{"formula": "TaNi3", "sg": "Pm-3n", "xc": "r2SCAN", "cell volume (8 atoms) [Å³]": 98.14}
{"formula": "TiNi₅Sb", "sg": "P4/mmm, No. 123", "xc": "LDA", "unit cell volume [Å³]": 89.05, "number of atoms in the cell": 7, "volume per atom [Å³]": 12.72}
{"formula": "ThCuPO", "sg": "P4/nmm", "xc": "r2SCAN", "unit-cell volume (Z = 2) [Å³]": 125.8, "volume per atom [Å³]": 15.73}
{"formula": "Ga7Al", "sg": "P-6m2", "xc": "PET-MAD-S 1.6 (machine-learned potential)", "unit cell volume [Å³]": 138.7, "number of formula units Z": 1}
{"formula": "Y5Hg4Tl", "sg": "P4/mmm", "xc": "r2SCAN", "volume of the conventional unit cell [Å³]": 257.5, "number of formula units Z": 1}
{"formula": "HfV3", "sg": "P4/nmm", "xc": "r2SCAN+D3(BJ)", "cell volume [Å³]": 121.3, "number of atoms in the cell": 8}
{"formula": "LiYAg₂P₂", "sg": "P3̄m1, No. 164", "xc": "HSE06", "unit cell volume [Å³]": 105.2, "number of atoms in the cell": 6, "volume per atom [Å³]": 17.53}
{"formula": "HfSc3Ga4Sb4", "sg": "I4mm", "xc": "OFR2", "conventional cell volume (Z = 2) [Å³]": 513.0}
{"formula": "CsMnBr4", "sg": "R-3", "xc": "r2SCAN+U", "conventional cell volume (hexagonal axes, Z = 9) [Å³]": 1909}
{"formula": "cesium hexachlorotitanate", "sg": "Fm3̄m, No. 225", "xc": "LDA", "unit cell volume (Z = 4) [Å³]": 950.0}
{"formula": "Zn3SiO2F6", "sg": "P-3m1", "xc": "SevenNet-l3i5+D3(BJ) (machine-learned potential)", "unit-cell volume (12 atoms) [Å³]": 156.4}
{"formula": "IrSn", "sg": "P2₁3, No. 198", "xc": "r2SCAN", "unit cell volume [Å³]": 139.3, "number of atoms in the cell": 8, "volume per atom [Å³]": 17.41}
{"formula": "Cu3OsCl8", "sg": "C222", "xc": "r2SCAN", "unit cell volume (24 atoms) [Å³]": 506.4, "volume per atom [Å³]": 21.10}
{"formula": "La₃Al", "sg": "Pm3̄m, No. 221", "xc": "PBE", "volume of the unit cell [Å³]": 123.7, "number of formula units Z": 1}
{"formula": "HfSi₂O₆", "sg": "C222, No. 21", "xc": "PBE", "conventional cell volume [Å³]": 307.9, "number of atoms in the cell": 18, "volume per atom [Å³]": 17.10}
{"formula": "In2STe2", "sg": "Imm2", "xc": "WC", "cell volume V (10 atoms) [Å³]": 323.5}
{"formula": "Na₂ZrSiO₅", "sg": "P4/nmm, No. 129", "xc": "r2SCAN", "volume of the conventional unit cell (18 atoms) [Å³]": 227.0}
{"formula": "L10 CuNi", "sg": "P4/mmm", "xc": "CHGNet 0.3.0 (machine-learned potential)", "unit cell volume [Å³]": 22.47, "number of formula units Z": 1}
{"formula": "Cu3Au-type MnNi₃", "xc": "PET-OMat-S (machine-learned potential)", "cell volume (4 atoms) [Å³]": 44.99, "volume per atom [Å³]": 11.25}
{"formula": "Sc₅TiCo₆", "sg": "Cmmm, No. 65", "xc": "r2SCAN", "unit-cell volume [Å³]": 361.7, "number of formula units Z": 2, "volume per atom [Å³]": 15.07}
{"formula": "HfSnSi2CGe3", "sg": "Cm", "xc": "PBEsol", "conventional cell volume (16 atoms) [Å³]": 313.9}
{"formula": "AgIrS₂", "sg": "R3̄m, No. 166", "xc": "r2SCAN+rVV10", "volume of the conventional unit cell (hexagonal axes, Z = 3) [Å³]": 232.3}
{"formula": "K₂PI₅", "sg": "I4mm, No. 107", "xc": "LDA", "volume of the unit cell (16 atoms) [Å³]": 617.0, "volume per atom [Å³]": 38.56}
{"formula": "PdAuIn₂", "sg": "P4/mmm, No. 123", "xc": "r2SCAN", "unit cell volume (Z = 1) [Å³]": 74.84, "volume per atom [Å³]": 18.71}